DFT results

Crystal; Symmetry; System; Method; Remark; Result
PaSnSe3; P2_1/m; -; r²SCAN+rVV10; -; "dNN(Sn–Se) 2.74 Å; dNN(Pa–Se) 2.85 Å"
Cu3AsS4; Pmn21; holes; r²SCAN with spin–orbit coupling; The undoped crystal's own electrons and holes change the coefficient by 10 μV/K or more up to 10¹⁸ per cm³ at 300 K, up to 10²⁰ at 600 K and up to 10²⁰ at 900 K, and the second set's often at heavier doping and lower temperature too. Those values, of which some even have their sign reversed, hang on the gap, and on giving electrons and holes the same relaxation time. r2SCAN usually makes a gap too narrow. HSE06 gives these bands a gap of 0.94 eV; "600 K Seebeck coefficient when doped to 1e+18 carriers per cubic centimeter -84 μV/K; 600 K Seebeck coefficient when doped to 1e+19 carriers per cubic centimeter 53 μV/K; 600 K Seebeck coefficient when doped to 1e+20 carriers per cubic centimeter 254 μV/K; 600 K Seebeck coefficient when doped to 1e+21 carriers per cubic centimeter 114 μV/K"
SrSi7N10; Pc; -; DFT-r2SCAN; -; "electron DOS mass mde 0.48 m0; effective density of states in the conduction band at 300 K 8.2e+18 per cm³; energy of the next conduction band above the lowest one 0.25 eV; hole effective mass 2.6 m0; hole DOS effective mass 3.3 m0; valence-band effective DOS at 300 K 1.5e+20 per cm³"
TaTc; Pm-3m; (111) surface plane; DFT-r2SCAN; -; γ_surf 3.6 J/m^2
BiNOF6; P1; no spin; r²SCAN+rVV10; -; "ρ 4.82 g/cc; crystal binding energy relative to isolated atoms 3.30 eV per atom"
SrMgS4; I222; -; RPA@r²SCAN; -; formation energy -1.4 eV per atom
Ba2Cu2USe5; C2/m; -; r²SCAN+rVV10; -; "hole mass along the b-axis 0.64 m0; hole mass 4° off the a-axis 3.3 m0; hole effective mass at 4 degrees from the direction perpendicular to the ab plane 39 m0"
CsHoSnCl6; P312; -; r²SCAN+rVV10; 4f levels left out; calculated band-gap energy 4.2 eV
Ba2Ti3Ta4O18; P21/c; -; DFT-HSE06; -; "calculated Eg^dir 4.63 eV; calculated band-gap energy (incl. SOC) 4.55 eV; calculated lowest direct bandgap including spin-orbit interaction 4.62 eV"
Sr2CuZnO2Se2; P3m1; -; DFT-r2SCAN; -; "Sr root mean square displacement (1D RMSD) at 0 K 0.043 Å; Cu root mean square displacement (1D RMSD) at 0 K 0.050 Å; Zn root mean square displacement (1D RMSD) at 0 K 0.047 Å; O root mean square displacement (1D RMSD) at 0 K 0.060 Å; Se root mean square displacement (1D RMSD) at 0 K 0.044 Å"
Y6CTe5; C2/m; -; r²SCAN+rVV10; -; DOS(EF) 0.56 per eV per atom
CaPtO3; P6_322; -; DFT-r2SCAN; -; "Pugh's ratio B/G 2.29; compressional wave velocity 5.00 km s⁻¹; shear wave velocity 2.63 km s⁻¹; average acoustic velocity 2.94 km s⁻¹; ΘD 365 K; minimum lattice contribution to the thermal conductivity 0.99 W/(m·K)"
CaRhBN; P4/nmm; -; DFT-r2SCAN; -; DOS(EF) 0.24 per eV per atom
Sc2Zr2Ir3; R-3m; -; DFT-r2SCAN; -; "ε′(633 nm) 6.2; optical dielectric constant (imaginary part, 633 nm) 23"
Fr2PtH6; Fm-3m; -; DFT-r2SCAN; -; electron effective mass m* 1.10 m0
Y5Se7; C2/m; -; r²SCAN+rVV10; -; "average QTAIM charge of Y 1.92 e; average QTAIM charge of Se -1.37 e"